First-principles data

Within HSE06, O3-NaScO2 is found to have a total magnetic moment per formula unit of 0.00 μB. orthorhombic Sr2HfO4 (Cmce) was studied in r²SCAN, where its net magnetisation per formula unit equals 0.00 Bohr magnetons. Within r²SCAN, rhombohedral Ba2CoSn (R3m) (remark: another spin order may be lower) is found to have a magnetic moment per formula unit of 1.00 μB. Cs2CrAs2 (Amm2) was studied in r2SCAN+rVV10, where its total spin moment per formula unit equals 0.00 μB. Within r²SCAN, orthorhombic TaGe9 (Cmcm) is found to have a total magnetic moment per formula unit of 0.00 μB. Within r²SCAN, BiAlWO6 (P3) is found to have a net magnetisation of 0.00 μB per formula unit. Within r2SCAN+rVV10, monoclinic Cu2HgSnTe3Se (Cm) is found to have a net moment of 0.00 μB/formula unit. Within PBE+U, monoclinic BiWVO6 (C2/m) (remark: another spin order may be lower) is found to have a net magnetic moment of 2.00 μB per formula unit. CrMnCoSi (F-43m) was studied in HSE06 (remark: doubtful), where its total spin moment per formula unit equals 2.0 μB. Within r2SCAN+rVV10, CrVO(PO4) (Imma) is found to have a magnetic moment per formula unit of 0.00 μB. Within r²SCAN, NaBa3O (P63/mmc) is found to have a total spin moment of 0.00 μB/formula unit. orthorhombic HfTa2C2 (Fddd) was studied in r²SCAN, where its net moment per formula unit equals 0.00 μB.